{"compound": "TiSi2O6", "space_group": "C2/c", "system": "N replacing O (N_{O}), site 8f at 0.12 0.07 0.63, in the growth that favours it most", "method": "r2SCAN with HSE06 band edges", "remark": "further charges may be stable", "formation energy in the +3 charge state with the Fermi level at the valence band maximum [eV]": -1.89, "formation energy in the +2 charge state with the Fermi level at the valence band maximum [eV]": -0.53, "formation energy in the +1 charge state with the Fermi level at the valence band maximum [eV]": 1.29, "formation energy in the 0 charge state with the Fermi level at the valence band maximum [eV]": 2.48, "formation energy in the -1 charge state with the Fermi level at the valence band maximum [eV]": 4.90}
{"compound": "TmMoO4F", "space_group": "C2/m", "system": "Dy replacing Tm (Dy_{Tm}), in the growth that favours it most", "method": "r2SCAN with HSE06 band edges", "formation energy in the 0 charge state with the Fermi level at the valence band maximum [eV]": 0.09}
{"compound": "BaYAgTe3", "space_group": "Cmcm", "system": "interstitial H (H_{i}), in the growth that favours it most", "method": "r2SCAN+rVV10 with HSE06 band edges", "remark": "further charges may be stable", "formation energy in the +1 charge state with the Fermi level at the valence band maximum [eV]": 1.33, "formation energy in the -1 charge state with the Fermi level at the valence band maximum [eV]": 2.57}
{"compound": "kyawthuite (BiSbO4)", "system": "Sb antisite on the Bi site (Sb_{Bi}), in the growth that favours it most", "method": "r2SCAN with HSE06 band edges", "formation energy in the 0 charge state with the Fermi level at the valence band maximum [eV]": -0.04}
{"compound": "cubic Ag2O", "space_group": "Pn-3m", "system": "interstitial O, in equilibrium with the phases into which the crystal would decompose", "method": "r2SCAN with HSE06 band edges", "formation energy in the +1 charge state with the Fermi level at the valence band maximum [eV]": 0.72, "formation energy in the 0 charge state with the Fermi level at the valence band maximum [eV]": 1.08, "formation energy in the -1 charge state with the Fermi level at the valence band maximum [eV]": 2.20, "formation energy in the -2 charge state with the Fermi level at the valence band maximum [eV]": 4.27}
{"compound": "La2AgP2O", "space_group": "C2/m", "system": "Cl on O's site, in the growth that favours it most", "method": "r2SCAN with HSE06 band edges", "remark": "further charges may be stable", "formation energy in the 0 charge state with the Fermi level at the valence band maximum [eV]": 2.16}
{"compound": "C17H17O5P", "space_group": "P2_1", "system": "O vacancy (V_{O}), site 2a at -0.01 0.3 0.86, in equilibrium with the phases into which the crystal would decompose", "method": "r2SCAN+rVV10 with HSE06 band edges", "remark": "Its formation energy is below zero at every Fermi level, so either the crystal takes up this defect in bulk, or a competing phase that would limit it isn't listed", "formation energy in the 0 charge state with the Fermi level at the valence band maximum [eV]": -0.26}
{"compound": "Ga3AlP4", "space_group": "I-42m", "system": "interstitial Ga, in the growth that favours it most", "method": "r2SCAN with HSE06 band edges", "formation energy in the +2 charge state with the Fermi level at the valence band maximum [eV]": 1.58, "formation energy in the +1 charge state with the Fermi level at the valence band maximum [eV]": 2.14, "formation energy in the 0 charge state with the Fermi level at the valence band maximum [eV]": 4.38}
{"compound": "ZnTe", "system": "Tb replacing Zn (Tb_{Zn}), in the growth that favours it most", "method": "r2SCAN+rVV10 with HSE06 band edges", "formation energy in the +1 charge state with the Fermi level at the valence band maximum [eV]": 0.65, "formation energy in the -1 charge state with the Fermi level at the valence band maximum [eV]": 4.71, "formation energy in the -2 charge state with the Fermi level at the valence band maximum [eV]": 7.52, "formation energy in the -3 charge state with the Fermi level at the valence band maximum [eV]": 10.02}
{"compound": "wurtzite GaSb", "space_group": "P6_3mc", "system": "Sn replacing Ga (Sn_{Ga}), in the growth that favours it most", "method": "r2SCAN+rVV10 with HSE06 band edges", "formation energy in the +1 charge state with the Fermi level at the valence band maximum [eV]": 0.19, "formation energy in the 0 charge state with the Fermi level at the valence band maximum [eV]": 0.92, "formation energy in the -1 charge state with the Fermi level at the valence band maximum [eV]": 1.87}
{"compound": "Sr2(NO3)(OH)3", "space_group": "P-62m", "system": "Ba replacing Sr (Ba_{Sr}), in equilibrium with the phases into which the crystal would decompose", "method": "r2SCAN with HSE06 band edges", "formation energy in the 0 charge state with the Fermi level at the valence band maximum [eV]": 0.37}
{"compound": "Na4MgTeO6", "space_group": "C2", "system": "Ho on the Na site, 2b lattice site, (x, y, z) = (0, 0.16, 0.5), growth limit where this defect forms most easily", "method": "r2SCAN with HSE06 band edges", "remark": "further charges may be stable", "formation energy in the +2 charge state with the Fermi level at the valence band maximum [eV]": -3.95, "formation energy in the 0 charge state with the Fermi level at the valence band maximum [eV]": 2.93}
{"compound": "KCdSb", "space_group": "P4/nmm", "system": "Ba replacing K (Ba_{K}), in the growth that favours it most", "method": "r2SCAN+rVV10 with HSE06 band edges", "remark": "further charges may be stable", "formation energy in the +1 charge state with the Fermi level at the valence band maximum [eV]": -0.02, "formation energy in the 0 charge state with the Fermi level at the valence band maximum [eV]": 0.34}
{"compound": "SrSc2S4", "space_group": "Pnma", "system": "interstitial Sc (Sc_{i}), in the growth that favours it most", "method": "r2SCAN with HSE06 band edges", "remark": "further charges may be stable", "formation energy in the +3 charge state with the Fermi level at the valence band maximum [eV]": -2.03, "formation energy in the +2 charge state with the Fermi level at the valence band maximum [eV]": -0.58, "formation energy in the +1 charge state with the Fermi level at the valence band maximum [eV]": 1.49}
{"compound": "MgCN2", "space_group": "R-3m", "system": "O replacing N (O_{N}), in the growth that favours it most", "method": "r2SCAN with HSE06 band edges", "formation energy in the +1 charge state with the Fermi level at the valence band maximum [eV]": 0.58, "formation energy in the 0 charge state with the Fermi level at the valence band maximum [eV]": 3.61, "formation energy in the -1 charge state with the Fermi level at the valence band maximum [eV]": 6.79, "formation energy in the -2 charge state with the Fermi level at the valence band maximum [eV]": 11.30, "formation energy in the -3 charge state with the Fermi level at the valence band maximum [eV]": 16.43}
{"compound": "Ag2Zn3F8", "space_group": "C2/m", "system": "F vacancy, site 8j at 0.1 0.22 0.19, in the growth that favours it most", "method": "r2SCAN with HSE06 band edges", "formation energy in the +1 charge state with the Fermi level at the valence band maximum [eV]": -0.50, "formation energy in the 0 charge state with the Fermi level at the valence band maximum [eV]": 2.19, "formation energy in the -1 charge state with the Fermi level at the valence band maximum [eV]": 4.56}